Computed values

DFT-r2SCAN predicts that LiPO3 (lithium metaphosphate) in P2_1/c, #14 has a distance to the next valence band of 0.00 eV.
r2SCAN+rVV10 predicts that RbNa2ScCl6 in C2, #5 has a distance to the next valence band of 0.00 eV.
DFT-r2SCAN gives Rb2KTlF4 in P2/m, #10 a distance to the next valence band of 1.58 eV.
r2SCAN+rVV10 gives Fr2AgAsBr6 in Fm-3m a distance to the next valence band of 0.75 eV.
DFT-r2SCAN predicts that Zr2ON2 in Pnma has a distance to the next valence band of 0.38 eV.
DFT-r2SCAN predicts that FrNb(PO4)2 in C2/m has a distance to the next valence band of 0.08 eV.
r2SCAN+rVV10 gives CsSbCl4F2 in P4_2/m, #84 a distance to the next valence band of 0.00 eV.
r2SCAN+rVV10 gives SrCa2SnTe4 in P2/m, #10 a distance to the next valence band of 0.54 eV.
DFT-r2SCAN gives Pb2ScPaO6 in C2/m a distance to the next valence band of 0.64 eV.
r2SCAN+rVV10 predicts that Ag2SnTeS2 in Imm2, #44 has a distance to the next valence band of 0.16 eV.
DFT-r2SCAN predicts that Cs3KAu2O in Immm, #71 has a distance to the next valence band of 0.40 eV.
DFT-r2SCAN predicts that LiIn5O8 in F-43m, #216 has a distance to the next valence band of 0.00 eV.
r2SCAN+rVV10 gives FrCl4 in P1, #1 a distance to the next valence band of 0.03 eV.
DFT-r2SCAN predicts that Rb3KTl2F6 in C2/m, #12 has a distance to the next valence band of 0.36 eV.
DFT-r2SCAN gives Li2RaP2 in I4/mmm, #139 a distance to the next valence band of 0.00 eV.
DFT-r2SCAN gives Ba2AlSbO6 in Fm-3m a distance to the next valence band of 0.00 eV.
DFT-r2SCAN gives beta-thallous nitrate a distance to the next valence band of 0.00 eV.
DFT-r2SCAN gives Cs2RbMg3H9 in R-3m, #166 a distance to the next valence band of 0.14 eV.
r2SCAN+rVV10 predicts that RbSrBiCl6 in P-31c, #163 has a distance to the next valence band of 0.00 eV.
DFT-r2SCAN predicts that CaLuIO6 in P-31c, #163 has a distance to the next valence band of 0.00 eV.
r2SCAN+rVV10 predicts that KIBr4 in I4/mcm, #140 has a distance to the next valence band of 0.00 eV.
DFT-r2SCAN gives CaYCuTe2S in Cmcm, #63 a distance to the next valence band of 0.00 eV.
DFT-r2SCAN gives BiSc2TaO8 in Cmmm, #65 a distance to the next valence band of 0.49 eV.
DFT-r2SCAN gives Zr2CoRhBi2 in Pm, #6 a distance to the next valence band of 0.00 eV.
r2SCAN+rVV10 predicts that CsNaHgTe2 in I-4m2, #119 has a distance to the next valence band of 0.14 eV.
DFT-r2SCAN gives K3NaMo2O8 in C2/c a distance to the next valence band of 0.00 eV.
r2SCAN+rVV10 gives C16H14Cl2O3 in P2_1, #4 a distance to the next valence band of 0.00 eV.
r2SCAN+rVV10 gives C2H7ClN4S in P21/c a distance to the next valence band of 0.00 eV.
r2SCAN+rVV10 gives HgTlAt in P4/nmm, #129 a distance to the next valence band of 0.52 eV.
DFT-r2SCAN gives Na2BaNiH8 in P-3m1, #164 a distance to the next valence band of 2.24 eV.
r2SCAN+rVV10 predicts that LiAgI2 in P3m1, #156 has a distance to the next valence band of 0.00 eV.
DFT-r2SCAN gives AgO in P21/c a distance to the next valence band of 0.00 eV.